DFT results

At the DFT-PBE level, rhombohedral Gd₂O₃ [R3̄c] shows a magnetic moment per formula unit of 0.00 μB.